First-principles data

We ran OFR2 on Mn7P4 (P-6m2) (remark: other calculations of this phase find no net moment) and found that its net magnetic moment is 16.10 μB/formula unit.
When Ca4MnTe5 (R-3m) is calculated with r²SCAN, the net magnetic moment is 0.00 μB/formula unit.
We ran r²SCAN+rVV10 on PuBi2 (Cmcm) and found that its net magnetic moment is 0.00 μB/formula unit.
When TiSCl (Pmmn) is calculated with HSE06+D3, the net magnetic moment is 0.00 μB/formula unit.
When Fe2CoNi3O8 (R-3m) is calculated with rSCAN (remark: another spin order may be lower), the net magnetic moment is 15.00 μB/formula unit.
When Ni2Pa3B2N3 (I4/mmm) is calculated with r²SCAN (remark: the magnetic order is undecided), the net magnetic moment is 0.65 μB/formula unit.
When SrMnIn3 (Pm-3m) is calculated with DFT-LDA, the net magnetic moment is 0.00 μB/formula unit.
When CuGaGeSiAs4 (I-4) is calculated with r²SCAN, the net magnetic moment is 0.00 μB/formula unit.
We ran r²SCAN0 on Pd8Pt7OsF48 (R-3) (remark: the magnetic order is undecided) and found that its net magnetic moment is 10.00 μB/formula unit.
When Mg2Zr7N9 (P-3m1) is calculated with r²SCAN, the net magnetic moment is 0.00 μB/formula unit.
We ran HSE on Be2PdS3 (P-4m2) and found that its net magnetic moment is 0.00 μB/formula unit.
When Na2Yb2Th5 (P-3m1) is calculated with r²SCAN+rVV10, the net magnetic moment is 0.00 μB/formula unit.
When cobalt dichloride (P-3m1) is calculated with r²SCAN+SOC (remark: other calculations of this phase find no net moment), the net magnetic moment is 3.00 μB/formula unit.
When double perovskite Sc2MnNiO6 is calculated with r²SCAN, the net magnetic moment is 5.0 μB/formula unit.
When Ga3Se4 (Amm2) is calculated with r²SCAN+rVV10, the net magnetic moment is 0.00 μB/formula unit.
When Mg4CuO5 (R-3m) is calculated with r²SCAN (remark: another spin order may be lower), the net magnetic moment is 1.0 μB/formula unit.
When VInF3 (C2/m) is calculated with r²SCAN+D3(BJ)-ATM (remark: other calculations of this phase find no net moment), the net magnetic moment is 2.5 μB/formula unit.
We ran r²SCAN on Ba2YReO6 (Fm-3m) and found that its net magnetic moment is 2.0 μB/formula unit.
When K2Mn2S3 (P2_1/m) is calculated with GGA-PBE, the net magnetic moment is 0.00 μB/formula unit.
When TmOI (P4/nmm) is calculated with optB86b-vdW (remark: 4f moments left out), the net magnetic moment is 0.00 μB/formula unit.
We ran r²SCAN on V4C3 (Cmmm) and found that its net magnetic moment is 0.00 μB/formula unit.
We ran OFR2 on Cr2IrAu5 (I4/mmm) (remark: another spin order may be lower) and found that its net magnetic moment is 8.01 μB/formula unit.
We ran r²SCAN+rVV10 on SrLa2Te4 (I-42d) and found that its net magnetic moment is 0.00 μB/formula unit.
When HfSnO4 (P2/c) is calculated with r²SCANh, the net magnetic moment is 0.00 μB/formula unit.